Calculated properties

With r²SCAN+U, we obtain for FrLuMo2O8 in P-3m1, trigonal an entropy of lattice vibrations at 50 K of 61 J/(mol K), an entropy of lattice vibrations at 100 K of 137 J/(mol K), an entropy of lattice vibrations at 200 K of 254 J/(mol K), an entropy of lattice vibrations at 298 K of 341 J/(mol K), an entropy of lattice vibrations at 600 K of 518 J/(mol K) and an entropy of lattice vibrations at 1000 K of 662 J/(mol K).
With DFT (r2SCAN), we obtain for Ca3Mg2Cu2P4 in P-3m1, trigonal an entropy of lattice vibrations at 50 K of 18 J/(mol K), an entropy of lattice vibrations at 100 K of 81 J/(mol K), an entropy of lattice vibrations at 200 K of 210 J/(mol K), an entropy of lattice vibrations at 298 K of 305 J/(mol K), an entropy of lattice vibrations at 600 K of 486 J/(mol K) and an entropy of lattice vibrations at 1000 K of 625 J/(mol K).
With r²SCAN+U, we obtain for melilite-type Ba2MnSi2O7 an entropy of lattice vibrations at 50 K of 24 J/(mol K), an entropy of lattice vibrations at 100 K of 78 J/(mol K), an entropy of lattice vibrations at 200 K of 176 J/(mol K), an entropy of lattice vibrations at 298 K of 254 J/(mol K), an entropy of lattice vibrations at 600 K of 427 J/(mol K) and an entropy of lattice vibrations at 1000 K of 570 J/(mol K).
Calculations on K2Co(H2P2O7)2·2H2O in P-1, triclinic with r²SCAN+U yield an entropy of lattice vibrations at 50 K of 50 J/(mol K), an entropy of lattice vibrations at 100 K of 149 J/(mol K), an entropy of lattice vibrations at 200 K of 332 J/(mol K), an entropy of lattice vibrations at 298 K of 480 J/(mol K), an entropy of lattice vibrations at 600 K of 837 J/(mol K) and an entropy of lattice vibrations at 1000 K of 1159 J/(mol K).